{"compound": "Cr₃Pt", "space_group": "Pm3̄n", "system": "calculated at 600 K", "method": "r²SCAN", "cubic forces at classical thermal displacements percent of harmonic": 20, "four phonon percent of heat carrying phonons scattering": 10, "tunnelling percent of conductivity": 5}
{"compound": "Al₃ClGe₃Na₄O₁₂", "space_group": "P4̄3n", "system": "calculated at 300 K", "method": "r²SCAN", "cubic forces at classical thermal displacements percent of harmonic": 16, "four phonon percent of heat carrying phonons scattering": 11, "tunnelling percent of conductivity": 9}
{"compound": "Zr2RuPtSb2", "space_group": "I-42d", "system": "at 300 K", "method": "r²SCAN", "cubic forces at classical thermal displacements percent of harmonic": 13, "four phonon percent of heat carrying phonons scattering": 4, "tunnelling percent of conductivity": 2}
{"compound": "B2 MnNi", "space_group": "Pm-3m", "system": "at 300 K", "method": "r²SCAN", "cubic forces at classical thermal displacements percent of harmonic": 13, "four phonon percent of heat carrying phonons scattering": 13, "tunnelling percent of conductivity": 0.00}
{"compound": "CoMn₃O₈", "space_group": "R3̄m", "system": "calculated at 600 K", "method": "r²SCAN+U+rVV10", "cubic forces at classical thermal displacements percent of harmonic": 18, "four phonon percent of heat carrying phonons scattering": 7, "tunnelling percent of conductivity": 2}
{"compound": "F₂MoO₂", "space_group": "Cmcm", "system": "calculated at 600 K", "method": "r²SCAN+rVV10", "cubic forces at classical thermal displacements percent of harmonic": 20, "four phonon percent of heat carrying phonons scattering": 33, "tunnelling percent of conductivity": 15}
{"compound": "ordered Ba₀.₇₅Sr₀.₂₅Te", "space_group": "Cmmm", "system": "calculated at 600 K", "method": "r²SCAN+rVV10", "cubic forces at classical thermal displacements percent of harmonic": 29, "four phonon percent of heat carrying phonons scattering": 22, "tunnelling percent of conductivity": 8}
{"compound": "NiPdS4", "space_group": "C2/c", "system": "at 300 K", "method": "r²SCAN+rVV10", "cubic forces at classical thermal displacements percent of harmonic": 17, "four phonon percent of heat carrying phonons scattering": 10, "tunnelling percent of conductivity": 4}
{"compound": "BrEu₂H₃", "space_group": "P3̄m1", "system": "calculated at 300 K", "method": "r²SCAN", "cubic forces at classical thermal displacements percent of harmonic": 19, "four phonon percent of heat carrying phonons scattering": 25, "tunnelling percent of conductivity": 5}
{"compound": "AlBO₄Sr", "space_group": "Pccn", "system": "calculated at 600 K", "method": "r²SCAN", "cubic forces at classical thermal displacements percent of harmonic": 20, "four phonon percent of heat carrying phonons scattering": 26, "tunnelling percent of conductivity": 48}
{"compound": "O₆SrV₂", "space_group": "Pnma", "system": "calculated at 300 K", "method": "r²SCAN", "cubic forces at classical thermal displacements percent of harmonic": 15, "four phonon percent of heat carrying phonons scattering": 7, "tunnelling percent of conductivity": 13}
{"compound": "orthorhombic CaO₃Sn", "system": "calculated at 300 K", "method": "r²SCAN", "cubic forces at classical thermal displacements percent of harmonic": 15, "four phonon percent of heat carrying phonons scattering": 14, "tunnelling percent of conductivity": 8}
{"compound": "Ga₂SSi", "space_group": "I4̄2d", "system": "calculated at 300 K", "method": "r²SCAN", "cubic forces at classical thermal displacements percent of harmonic": 17, "four phonon percent of heat carrying phonons scattering": 9, "tunnelling percent of conductivity": 2}
{"compound": "BCaO₄Y", "space_group": "Pnma", "system": "calculated at 600 K", "method": "r²SCAN", "cubic forces at classical thermal displacements percent of harmonic": 19, "four phonon percent of heat carrying phonons scattering": 19, "tunnelling percent of conductivity": 21}
{"compound": "LaMnO₆SrTa", "space_group": "Pc", "system": "calculated at 300 K", "method": "r²SCAN+U", "cubic forces at classical thermal displacements percent of harmonic": 15, "four phonon percent of heat carrying phonons scattering": 7, "tunnelling percent of conductivity": 15}
{"compound": "AsGaO₄", "space_group": "I4₁md", "system": "calculated at 600 K", "method": "r²SCAN", "cubic forces at classical thermal displacements percent of harmonic": 15, "four phonon percent of heat carrying phonons scattering": 10, "tunnelling percent of conductivity": 13}
{"compound": "Br₁₀CoEr₆", "space_group": "P1̄", "system": "calculated at 600 K", "method": "r²SCAN+rVV10", "cubic forces at classical thermal displacements percent of harmonic": 28, "four phonon percent of heat carrying phonons scattering": 16, "tunnelling percent of conductivity": 24}
{"compound": "Ge3SiO8", "space_group": "P3221", "system": "at 300 K", "method": "r²SCAN", "cubic forces at classical thermal displacements percent of harmonic": 14, "four phonon percent of heat carrying phonons scattering": 24, "tunnelling percent of conductivity": 10}
{"compound": "O₂Si", "space_group": "P2₁/c", "system": "calculated at 300 K", "method": "r²SCAN", "cubic forces at classical thermal displacements percent of harmonic": 12}
{"compound": "AuF", "space_group": "P21/m", "system": "at 300 K", "method": "r²SCAN+rVV10", "cubic forces at classical thermal displacements percent of harmonic": 19, "four phonon percent of heat carrying phonons scattering": 17, "tunnelling percent of conductivity": 1}
{"compound": "Sr6InCr(BO3)6", "space_group": "R-3", "system": "at 300 K", "method": "r²SCAN+U", "cubic forces at classical thermal displacements percent of harmonic": 13, "four phonon percent of heat carrying phonons scattering": 6, "tunnelling percent of conductivity": 14}
{"compound": "K4IrO4", "space_group": "C2/m", "system": "at 300 K", "method": "r²SCAN", "cubic forces at classical thermal displacements percent of harmonic": 22, "four phonon percent of heat carrying phonons scattering": 15, "tunnelling percent of conductivity": 15}
{"compound": "S₄SrTb₂", "space_group": "Pnma", "system": "calculated at 300 K", "method": "r²SCAN", "cubic forces at classical thermal displacements percent of harmonic": 18, "four phonon percent of heat carrying phonons scattering": 9, "tunnelling percent of conductivity": 9}
{"compound": "Ca2ZrTiGe2O10", "space_group": "P-1", "system": "at 600 K", "method": "r²SCAN", "cubic forces at classical thermal displacements percent of harmonic": 22, "four phonon percent of heat carrying phonons scattering": 21, "tunnelling percent of conductivity": 43}